First-principles data

- a-ZrSiO4, electrons trapped by the film itself, mean over sites: HSE (remark: this method missed its lab check; a learned potential made the glass) vertical (Franck–Condon) -1 → 0 transition level above the VBM 3.73 eV, vertical defect level below Ec, charge state -1 to 0 1.84 eV, vertical (Franck–Condon) -2 → -1 transition level above the VBM 3.93 eV, vertical defect level below Ec, charge state -2 to -1 1.64 eV
- hexagonal NbS2 in P6_3/mmc, -3% uniaxial strain along [11-20]: rev-vdW-DF2 theoretical bandgap 0.0 eV; vs measured: unstrained NbS2 (2H, P63/mmc): band gap = 0 eV (a metal, no gap)
- monoclinic Cs2K4Fe2O5 in C2/m: r²SCAN + spin-orbit coupling m_orb(Fe) for M ∥ b 0.038 μB, orbital contribution to the Fe magnetic moment with spins oriented along [1 0 0.91] 0.030 μB
- rhombohedral Nb3V3Rh2 in R32: r²SCAN EFG tensor eigenvalue Vzz for Nb 10.3 ×10²¹ V/m², EFG asymmetry parameter η at the Nb site 0.02, Nb quadrupolar coupling magnitude 79.5 MHz, highest NQR transition frequency for Nb 13.2 MHz, EFG tensor eigenvalue Vzz for V 0.87 ×10²¹ V/m², EFG asymmetry parameter η at the V site 0.01
- amorphous Sn34Al32In20Ga14 oxide: r²SCAN+rVV10 (remark: a learned potential made the glass; this method failed its lab check; its conductivities tend to be low) vibrational thermal conductivity at 600 K in the Allen–Feldman model 0.989 W/m·K
- monoclinic Li3NiIr5Zn(201) slab in Cm, no spin: r²SCAN surface energy γ 1.8 J/m^2
- rhombohedral Zr3Al4C6 in R-3m: r²SCAN ρ_calc 4.76 g/cm^3, decomposition energy (negative if stable) 33 meV atom⁻¹, E_coh 6.52 eV/atom, N(EF) 0.15 per eV per atom
- tetragonal BaNdMn2O5 in P4/mmm: r²SCAN+U EFG tensor eigenvalue Vzz for Ba 9.13 ×10²¹ V/m², EFG asymmetry parameter η at the Ba site 0.00, Ba quadrupolar coupling magnitude 52.1 MHz, highest NQR transition frequency for Ba 26.1 MHz, EFG tensor eigenvalue Vzz for Mn 0.18 ×10²¹ V/m², EFG asymmetry parameter η at the Mn site 0.00
- tetragonal Ag2MnAlTe4 in I-4: r²SCAN+rVV10 mean net atomic charge of Ag from Bader analysis 0.15 e, mean net atomic charge of Mn from Bader analysis 0.94 e, mean net atomic charge of Al from Bader analysis 1.98 e, mean net atomic charge of Te from Bader analysis -0.81 e
- monoclinic Cs2SrGe2Se2S2 in C2/m, on the lattice of Cs2SrSn2Se2S2: HSE theoretical bandgap 1.6 eV
- rhombohedral CaZrO3 in R-3, at 600 K: r²SCAN phonon frequency below which 50% of the heat is carried for a grain size of 100 nm 90 cm-1, phonon frequency below which 90% of the heat is carried for a grain size of 100 nm 241 cm-1
- aluminum(111) (Fm-3m) deposited on Sb2TeSe2(0001) (R3m): r²SCAN+rVV10 shortest interatomic distance across the interface 2.93 Å